formula, space group, system, functional, remark, result
CrFeHf2Mn2, "C2/m, #12", -, PBEsol+DMFT, -, largest paramagnetic-state d-shell local moment at long times 1.277 μB; largest instantaneous d-shell moment m_inst 2.423 μB; quasiparticle mass enhancement factor m*/mb 2.214
LiO6RuSr2, "P21/c, #14", "K_{Sr} defect, 1 in 8", PBEsol+DMFT, -, largest paramagnetic-state d-shell local moment at long times 0.350 μB; largest instantaneous d-shell moment m_inst 1.726 μB
TeV3, "Pm-3n, #223", -, PBEsol+DMFT, -, largest paramagnetic-state d-shell local moment at long times 0.164 μB; largest instantaneous d-shell moment m_inst 1.902 μB; quasiparticle mass enhancement factor m*/mb 1.289
BaNiZnCl6, P312, -, PBEsol+DMFT, -, largest paramagnetic-state d-shell local moment at long times 1.880 μB; largest instantaneous d-shell moment m_inst 1.912 μB
HfNi4Pt, "F-43m, #216", +3.38% shear strain between [001] and [110], PBEsol+DMFT, -, largest paramagnetic-state d-shell local moment at long times 0.146 μB; largest instantaneous d-shell moment m_inst 1.029 μB; quasiparticle mass enhancement factor m*/mb 1.537
AlNiS2, "I-42d, #122", "Pt_{Ni} defect, 10% Pt", PBEsol+DMFT, -, largest paramagnetic-state d-shell local moment at long times 0.937 μB; largest instantaneous d-shell moment m_inst 1.044 μB
VCrGaC, P-3m1, -, PBEsol+DMFT, -, largest paramagnetic-state d-shell local moment at long times 0.257 μB; largest instantaneous d-shell moment m_inst 1.929 μB; quasiparticle mass enhancement factor m*/mb 1.262
Hf2ZrNi4P4, I-42m, -, PBEsol+DMFT, -, largest paramagnetic-state d-shell local moment at long times 0.050 μB; largest instantaneous d-shell moment m_inst 0.972 μB; quasiparticle mass enhancement factor m*/mb 1.165
Mg2Ni3Si Laves phase, -, -1% uniaxial strain along [0001], PBEsol+DMFT, -, largest paramagnetic-state d-shell local moment at long times 0.037 μB; largest instantaneous d-shell moment m_inst 0.924 μB; quasiparticle mass enhancement factor m*/mb 1.208
Pd3Pt3V2, "Fmmm, #69", -, PBEsol+DMFT, -, largest paramagnetic-state d-shell local moment at long times 1.402 μB; largest instantaneous d-shell moment m_inst 2.253 μB; quasiparticle mass enhancement factor m*/mb 2.166
NbWSSe3, P3m1, -, PBEsol+DMFT, -, largest paramagnetic-state d-shell local moment at long times 0.248 μB; largest instantaneous d-shell moment m_inst 1.700 μB; quasiparticle mass enhancement factor m*/mb 1.145
CuF6GaK, "C2, #5", -, PBEsol+DMFT, -, largest paramagnetic-state d-shell local moment at long times 0.970 μB; largest instantaneous d-shell moment m_inst 0.985 μB
B4Fe3Mn, "Pmm2, #25", -, PBEsol+DMFT, -, largest paramagnetic-state d-shell local moment at long times 1.338 μB; largest instantaneous d-shell moment m_inst 2.276 μB; quasiparticle mass enhancement factor m*/mb 2.828
C6Hf2VW3, "P3m1, #156", -, PBEsol+DMFT, -, largest paramagnetic-state d-shell local moment at long times 0.175 μB; largest instantaneous d-shell moment m_inst 1.755 μB; quasiparticle mass enhancement factor m*/mb 1.058
Co4Fe5Ni, P2/m, -, PBEsol+DMFT, -, largest paramagnetic-state d-shell local moment at long times 2.254 μB; largest instantaneous d-shell moment m_inst 2.583 μB
Cu3Nb, "Pm-3m, #221", on the lattice of NbRu3, PBEsol+DMFT, -, largest paramagnetic-state d-shell local moment at long times 1.111 μB; largest instantaneous d-shell moment m_inst 2.096 μB; quasiparticle mass enhancement factor m*/mb 1.562
Pt2RhCo4Ni, P4/mmm, -, PBEsol+DMFT, -, largest paramagnetic-state d-shell local moment at long times 1.046 μB; largest instantaneous d-shell moment m_inst 1.725 μB; quasiparticle mass enhancement factor m*/mb 2.335
B2 MnPd, -, -1.2% biaxial strain in the (001) plane, PBEsol+DMFT, not the ground state, largest paramagnetic-state d-shell local moment at long times 3.937 μB; largest instantaneous d-shell moment m_inst 4.018 μB
MnNi3, P63/mmc, -, PBEsol+DMFT, -, largest paramagnetic-state d-shell local moment at long times 3.310 μB; largest instantaneous d-shell moment m_inst 3.523 μB
As3Mn4Ru8Sb, "Pm-3m, #221", -0.75% uniaxial strain along [001], PBEsol+DMFT, -, largest paramagnetic-state d-shell local moment at long times 3.573 μB; largest instantaneous d-shell moment m_inst 3.725 μB
AlFe, "Imma, #74", at 4 GPa, PBEsol+DMFT, "doubtful: the cells may differ in a second way, such as a distortion that only some of them made, so their differences needn't come from the stated change", largest paramagnetic-state d-shell local moment at long times 1.011 μB; largest instantaneous d-shell moment m_inst 1.933 μB; quasiparticle mass enhancement factor m*/mb 2.678
Al3Ir2Mn, "P4/mmm, #123", -, PBEsol+DMFT, -, largest paramagnetic-state d-shell local moment at long times 1.683 μB; largest instantaneous d-shell moment m_inst 2.394 μB; quasiparticle mass enhancement factor m*/mb 3.148
Sc2NiAg, P4/mmm, -, PBEsol+DMFT, -, largest paramagnetic-state d-shell local moment at long times 0.064 μB; largest instantaneous d-shell moment m_inst 1.031 μB; quasiparticle mass enhancement factor m*/mb 1.088
CoFe3Ni4, "I4/mmm, #139", on the lattice of CoPt4Fe3, PBEsol+DMFT, -, largest paramagnetic-state d-shell local moment at long times 2.750 μB; largest instantaneous d-shell moment m_inst 2.901 μB